Fe1 Pt3 Rh12 in P4/mmm by r2SCAN meta-GGA -> enthalpy of formation -0.04 eV per atom
B1 Bi1 O4 Sr1 in P2_1/c by r2SCAN meta-GGA -> Sr-site V_zz 8.21 ×10²¹ V/m², electric field gradient asymmetry η at the strontium nucleus 0.83, modulus of the strontium nuclear quadrupole coupling e²Qq/h 60.5 MHz, highest nuclear quadrupole resonance frequency of strontium 9.50 MHz, Bi-site V_zz -58.4 ×10²¹ V/m², electric field gradient asymmetry η at the bismuth nucleus 0.26
Ge1 In2 Li2 Se6 in Cc by r2SCAN+rVV10 -> elastic constant C44 14.2 GPa, elastic constant C55 17.6 GPa, elastic constant C66 17.3 GPa, elastic constant C15 -3.8 GPa, elastic constant C25 -1.9 GPa, elastic constant C35 -2.9 GPa
BeSnSb2 in I-42d by r2SCAN+rVV10 -> convex hull distance ΔE_hull 0.0 meV per atom, cohesive energy (E_coh) 3.26 eV per atom, density 5.54 g/cc, energy of formation including the spin-orbit interaction -0.024 eV per atom